Crystal & Space group & Case & Functional & Remark & Result \\
\hline
Au$_5$ZnSb & P4/mmm & - & r²SCAN & - & density of states at the Fermi level with spin-orbit coupling 0.37 per eV per atom \\
amorphous O-Al-Hf (25 at.% Al and 12.5 at.% Hf, balance O) & - & Ce atom occupying an Al site, averaged over sites, Fermi level at the valence band maximum, both Ce and Al referenced to their fcc phases & r²SCAN & the same calculation in HSE06 failed its lab check; a learned potential made the glass; a lower structure may be missing & formation energy of the 0 charge state 0.47 eV; formation energy of the -1 charge state 4.55 eV \\
ZnIn$_2$TeS$_3$ & P1 & hole transport & r²SCAN+SOC & - & Seebeck coefficient (1e+18 cm⁻³ doping, 600 K) 605 μV K⁻¹; Seebeck coefficient (1e+19 cm⁻³ doping, 600 K) 409 μV K⁻¹; Seebeck coefficient (1e+20 cm⁻³ doping, 600 K) 229 μV K⁻¹; Seebeck coefficient (1e+21 cm⁻³ doping, 600 K) 99 μV K⁻¹ \\
Dy2VAsO8 & I-4m2 & 1 + 1 superlattice & PBEsol+U & - & directionally averaged hole effective mass (harmonic mean) 3.735 m_e; largest local spin magnetic moment μ$_{spin}$ 4.925 μ_B \\
AlV$_2$O$_4$ & I4$_1$/amd & - & r²SCAN+U & - & heat of formation -2.77 eV per atom \\
CdGa$_4$As$_4$Se & R3m & hole transport & r²SCAN+SOC & The undoped crystal's own electrons and holes change the coefficient by 10 μV/K or more up to 10¹⁸ per cm³ at 900 K, and the second set's often at heavier doping and lower temperature too. Those values hang on the gap, and on giving electrons and holes the same relaxation time. r2SCAN usually makes a gap too narrow. HSE06 gives these bands a gap of 1.04 eV & Seebeck coefficient (1e+18 cm⁻³ doping, 900 K) 329 μV K⁻¹; Seebeck coefficient (1e+19 cm⁻³ doping, 900 K) 399 μV K⁻¹; Seebeck coefficient (1e+20 cm⁻³ doping, 900 K) 226 μV K⁻¹; Seebeck coefficient (1e+21 cm⁻³ doping, 900 K) 105 μV K⁻¹ \\
cadmium antimonide & Pbca & - & r²SCAN+rVV10 & - & elastic tensor component C$_{44}$ 14.2 GPa; elastic tensor component C$_{55}$ 29.6 GPa; elastic tensor component C$_{66}$ 23.9 GPa \\
In$_6$MoO$_{12}$ & R$\bar{3}$ & Mo-on-In antisite defect & r²SCAN with HSE06 band edges & further charges may be stable & unpaired electron count at charge +3 0.00; unpaired electron count at charge +2 1; unpaired electron count at charge 0 3 \\
Ba$_2$AgZn$_6$Al & C2/m & - & r²SCAN & - & ε″ (interband, 3 eV) 12; ε″ (interband, 5 eV) 3.7 \\
Sc$_3$Ti$_2$Ge$_3$ & P6$_3$/mcm & - & GGA-PBEsol & - & modulus of elasticity in shear 80 GPa; elastic modulus 193 GPa \\
Pnma CaZrO3(010) on P42/nmc ZrO2(001) & - & - & r²SCAN+rVV10 with HSE06 band edges & - & VBO (CaZrO$_3$ − ZrO$_2$) 0.171 eV; CBO (CaZrO$_3$ − ZrO$_2$) 0.112 eV \\
Rb$_2$HfO$_3$ & Cmcm & - & r²SCAN & - & K$_0$ 52 GPa \\
CdBe2HgS4 & I-42m & - & HSE & - & density 4.926 g cm⁻³; mean NN distance 2.249 Å; unit cell dimension a 5.243 Å; unit-cell edge length c 11.27 Å; ⟨d$_{NN}$⟩ (S site, 4-fold coordination) 2.340 Å \\
α-quartz SiO2 & P3221 & vacancy of O next to a vacancy of O & PBE0 & v_O–v_O(+2) may not be converged & pairing energy (positive means attraction) for V$_\text{O}^{0}$ + V$_\text{O}^{2+}$ → (V$_\text{O}$–V$_\text{O}$)$^{2+}$ 0.92 eV \\
MgBi$_2$ & Cmcm & - & r²SCAN+rVV10 & - & average QTAIM charge of Mg 1.50 e; average QTAIM charge of Bi -0.75 e \\
In18Ga17Sn2P35 & Pmm2 & no spin & r²SCANh & - & calculated band gap E$_g$ 0.60 eV \\
Mo3Si4 & I4/mmm & - & r²SCAN & - & modulus of elasticity in shear 176 GPa; elastic modulus 420 GPa; Poisson's ratio ν 0.19; density 6.94 g cm⁻³; inverse volume compressibility 227 GPa; A$_U$ 0.29 \\
Cs3Nd(PO4)2 & P21/m & (20-1) surface & r²SCAN & - & specific surface energy 0.32 J/m^2 \\
SnV$_3$Cl$_8$ & R$\bar{3}$m & - & r²SCAN+U+rVV10 shifted to the HSE06 gap & - & direct absorption onset at α = 1 μm⁻¹ 3.75 eV; calculated offset of the absorption onset above the band gap 0.37 eV; direct absorption onset at α = 10 μm⁻¹ 4.34 eV; α at 589 nm (direct transitions only) 0.00 per μm; ideal PCE at 0.5 μm absorber thickness (direct transitions only) 0.9 % \\
LaMoGe3 & P63/mmc & - & r²SCAN & - & total magnetic moment per atom 0.00 μB/atom \\
K$_2$CuPdF$_6$ & I4/mmm & - & r²SCAN+U & - & energy above the convex hull 12 meV/atom; density 4.19 g cm⁻³ \\
Fe$_4$Rh$_2$GaSi & P$\bar{4}$m2 & - & r²SCAN & - & bare intraband plasma frequency ħω_p 4.76 eV; first (lowest) plasmon energy 19.00 eV; −ε$_1$/ε$_2$ at 633 nm 0.23; percentage of solar radiation absorbed by an opaque slab 42 %; visible light transmission (VLT) through a 10 nm film 23 %; width of the hyperbolic frequency range 0.00 eV \\
Sc$_6$SbS$_5$ & C2/m & - & r²SCAN & - & ε″ (interband, 3 eV) 6.7; ε″ (interband, 5 eV) 5.2 \\
V$_2$Co$_3$Zn$_2$ & R$\bar{3}$m & - & r²SCAN & - & modulus of elasticity in shear 67.4 GPa; elastic modulus 178 GPa; Poisson's ratio ν 0.32; density 7.76 g cm⁻³; inverse volume compressibility 165 GPa; A$_U$ 0.52 \\